compound	symmetry	method	energy of formation [eV per atom]
Rb<sub>3</sub>GdI<sub>4</sub>Br<sub>2</sub>	C2, #5	r2SCAN+rVV10	-1.76